DFT results

r²SCAN run on YAsTe (Pnma) finished: shear modulus = 45 GPa, E = 112 GPa
HSE06 + SOC run on Li2In2GeS6 (Cc), holes in the valence band finished: maximum PF/τ at 300 K = 7.7 ×10¹⁰ W/(m K² s), maximum PF/τ at 600 K = 19 ×10¹⁰ W/(m K² s)
r2SCAN with HSE06 band edges run on Sr4AlNbO8 (P2_1/c), point defect H_i finished: (+1/−1) defect level above the top of the valence band = 3.75 eV, (+1/−1) defect level below the bottom of the conduction band = 0.86 eV
r²SCAN run on YMnGa6 (P4/mmm) finished: V/N = 18.1 Å3/atom
r2SCAN+rVV10 run on C5H8N2O2 (Pnma) finished: n(N 2p) per atom summed over filled states = 3.4, mean energy of the filled nitrogen 2p states measured from the valence band edge = -5.20 eV
r²SCAN run on FeCu2 (I4/mmm) finished: magnetic moment on the iron atom = 2.94 Bohr magnetons, magnetic moment on the copper atom = 0.03 Bohr magnetons
r²SCAN run on YAlGe2 (I4/mmm) finished: n(Ge 4p) per atom summed over filled states = 2.8, centroid of the occupied Ge 4p PDOS (EF = 0) = -3.02 eV
r2SCAN+rVV10 run on film of TiAl3(101) on ZnAl2S4(111) (remark: this method failed a lab check: work of separation) finished: work of separation W_sep = 1.72 J m-2
r²SCAN run on HfNb2Pd (P4mm) finished: L* value = 83, CIELAB a* = 0.00, CIE b* = 6, C*ab = 6
r2SCAN+DMFT at 600 K with a fixed double counting, paramagnetic run on CrFe3NiAl5 (P4mm), double counting: fixed, bands: r2scan, kelvin: 600 finished: gap in the paramagnetic DMFT spectral function = 0.0 eV, largest dynamically screened local magnetic moment along a single axis in the paramagnetic phase (DMFT) = 2.98 Bohr magnetons, largest instantaneous local magnetic moment along one axis from DMFT = 3.33 Bohr magnetons
r2SCAN+rVV10 run on a-Si0.79Al0.12Zr0.09O0.5N0.96 (remark: a learned potential made the glass; this method failed its lab check; its conductivities tend to be low) finished: Allen–Feldman thermal conductivity κAF at T = 600 K = 1.46 W/(m K)
r²SCAN run on CsNpWO6 (Imma) finished: total magnetic moment per atom = 0.22 μB per atom
GGA-PBEsol run on InGaSc5Sb7 (R3m) (remark: doubtful: the gap is so narrow that the bands may be inverted) finished: harmonic average of the effective mass of holes over crystal directions = 0.230 m0
HSE run on NaAg4F5 (I4/m) finished: calculated minimum direct band gap = 1.89 eV, calculated band gap in the presence of spin-orbit coupling = 1.75 eV
vdW-DF-C09 run on rhombohedral Al4C3 (R-3m) (remark: doubtful: it includes the strain energy of another functional's geometry) finished: formation energy = -0.12 eV atom⁻¹; vs measured: formation enthalpy = -51.55 kcal/mol (298 K)
r²SCAN run on RhP3 (Im-3) finished: average phonon frequency of the Rh atoms = 216 1/cm, average phonon frequency of the P atoms = 346 1/cm
r²SCAN run on Sc2S3 (R-3c) finished: stiffness coefficient c11 = 134 GPa, stiffness coefficient c12 = 66.4 GPa, stiffness coefficient c13 = 63.1 GPa, stiffness coefficient c33 = 136 GPa, stiffness coefficient c44 = 46.7 GPa, stiffness coefficient c14 = -5.0 GPa
r2SCAN+SOC run on TlScCdF6 (P312) finished: effective mass of electrons = 0.71 m0
OFR2 run on TiCuAl2 (P4/mmm) finished: N(E) within ~0.2 eV of EF = 0.463 states/eV per atom, average electron speed at the Fermi level = 4.606 10⁵ m/s
GGA-PBEsol run on In2Ga3N5 (Imm2) finished: wavenumber of the lowest-lying optical phonon at the Brillouin zone centre (negative if imaginary) = 90.03 1/cm
GGA-PBEsol run on Ba2CaSeO6 (Fm-3m) finished: calculated largest energy gap near the Fermi level = 2.436 eV, calculated energy separation between the highest filled and lowest empty states = 2.436 eV
r²SCAN run on LaCu2Au4 (I4/mmm) finished: orbital-resolved DOS at EF for La 5d (eV⁻¹ per La atom) = 1.19, orbital-resolved DOS at EF for La 4f (eV⁻¹ per La atom) = 0.14, orbital-resolved DOS at EF for Cu 3d (eV⁻¹ per Cu atom) = 0.21, orbital-resolved DOS at EF for Au 5d (eV⁻¹ per Au atom) = 0.077
r²SCAN run on Ta8Nb2Au (C2/m) finished: unscreened Drude plasma energy = 4.64 eV, lowest unscreened intraband plasma energy over electric-field directions = 3.72 eV, lowest plasmon energy = 20.99 eV, LSPR quality factor −ε′/ε″ (λ = 633 nm) = 0.42, solar absorptance at zero transmittance = 34 %, visible light transmission (VLT) through a 10 nm film = 24 %
r²SCAN run on RhIn3 (P4_2/mnm) finished: average linear CTE at 100 K = 6.9 ppm/K, average linear CTE at 200 K = 9.1 ppm/K, average linear CTE at 300 K = 9.7 ppm/K, average linear CTE at 400 K = 9.9 ppm/K, average linear CTE at 500 K = 10.0 ppm/K, average linear CTE at 700 K = 10.2 ppm/K